First-principles data

GGA-PBE run on GdIr4B4 (P4_2/n) finished: volume of the unit cell = 233.1 Å³, number of formula units Z = 2
HSE run on LaTa2Ru3 (P4/mmm) finished: volume of the unit cell (6 atoms) = 106.9 Å³
r²SCAN run on Ni14BeGe5 (P4/nmm) finished: volume of the unit cell = 437.2 Å³, number of formula units Z = 2, volume per atom = 10.93 Å³
PET-OMat-S (machine-learned potential) run on Zr2CoSi2 (C2/m) finished: volume of the unit cell (20 atoms) = 321.1 Å³
GGA-PBEsol run on Hf5NiSb3 (P6_3/mcm) finished: volume of the unit cell (18 atoms) = 351.2 Å³
GGA-PBEsol run on Sr2InGe2 (P4/mbm) finished: volume of the unit cell (10 atoms) = 264.1 Å³
r²SCAN run on Mo2BSn (P63/mmc) finished: volume of the unit cell (8 atoms) = 120.0 Å³
r²SCAN run on KGdTe2 (R-3m) finished: volume of the unit cell (hexagonal axes, Z = 3) = 436.1 Å³, volume per atom = 36.34 Å³